DFT results

At the r2SCAN level, Mg6IrBi2 intermetallic in P-62m shows a computed band gap with spin-orbit coupling of 0.00 eV. According to HSE06 (with r²SCAN's spin-orbit coupling added), K3NaCu4Se4 in P-3m1 (gap: HSE06, wavelength: 589, thickness: 500) has a computed band gap with spin-orbit coupling of 1.33 eV and a computed excess of the least direct gap over the band gap with spin-orbit coupling of 0.00 eV. At the r²SCAN+rVV10 level, Sr3Au4Bi2 intermetallic in C2/m shows a computed band gap with spin-orbit coupling of 0.00 eV. At the r2SCAN level, UAu2 intermetallic in P6/mmm shows a computed band gap with spin-orbit coupling of 0.00 eV. At the HSE06 level, MgSb2H4F16 in P-1 shows a computed band gap with spin-orbit coupling of 7.54 eV. According to r²SCAN+rVV10, silver palladium gold chloride (Ag2PdAuCl8) in P-1 has a computed band gap with spin-orbit coupling of 0.00 eV. According to r²SCAN+rVV10, potassium lead sulfide (K5Pb2S5) in C2/m has a computed band gap with spin-orbit coupling of 0.00 eV. According to r2SCAN, Ba3ZnSn3 intermetallic in C2/m has a computed band gap with spin-orbit coupling of 0.00 eV. According to r2SCAN, Pd2AgTe in Fm-3m has a computed band gap with spin-orbit coupling of 0.00 eV. At the HSE06 level, a randomly mixed alloy of CuxAg1−xAlTe2 (x = 0.75) in I-42d shows a computed band gap with spin-orbit coupling of 2.03 eV and a computed gap bowing of 0.24 eV. According to HSE06+D3, tungsten molybdenum fluoride (WMo7F48) in Im-3m has a computed band gap with spin-orbit coupling of 6.23 eV, a density of 2.84 g/cm³ and an energy above competing phases of 24 meV/atom. At the HSE06 level, a randomly mixed alloy of Zr(O1−xTex)2 (x = 0.0625) in P21/c (remark: The cell didn't keep the structure that is given, since its atoms moved up to 1.7 Å from their sites, so its values are those of a distorted form) shows a computed band gap with spin-orbit coupling of 3.40 eV. At the r2SCAN level, Sc3CoSn2 intermetallic in Pnma shows a computed band gap with spin-orbit coupling of 0.00 eV. According to r²SCAN+rVV10, BaHgSbF in P4/nmm has a computed band gap with spin-orbit coupling of 0.00 eV. At the r2SCAN level, hafnium zirconium nitride (Hf3ZrN3) in I-43m shows a computed band gap with spin-orbit coupling of 0.00 eV. At the r2SCAN level, LaPdSn5 intermetallic in P4/mmm shows a computed band gap with spin-orbit coupling of 0.00 eV. At the HSE06 level, Y6PtTe5 in C2/m shows a computed band gap with spin-orbit coupling of 0.00 eV. According to HSE06, a random alloy of InP0.111Sb0.889 in F-43m has a computed band gap with spin-orbit coupling of 0.17 eV and a computed gap bowing of 1.05 eV. At the r2SCAN level, gold arsenide (Au5As) in Amm2 shows a computed band gap with spin-orbit coupling of 0.00 eV. According to r2SCAN, Sc3CoAu2 in P4/mmm has a computed band gap with spin-orbit coupling of 0.00 eV. According to r²SCAN+rVV10, lithium europium gadolinium telluride (LiEuGdTe3) in C2/m has a computed band gap with spin-orbit coupling of 0.00 eV. According to r2SCAN, TaNb6Co6 intermetallic in R-3m has a computed band gap with spin-orbit coupling of 0.00 eV. At the r2SCAN level, Ca2PtZn3 intermetallic in P63/mmc shows a computed band gap with spin-orbit coupling of 0.00 eV. According to r2SCAN, La8CoRhPt2 in P2/m has a computed band gap with spin-orbit coupling of 0.00 eV.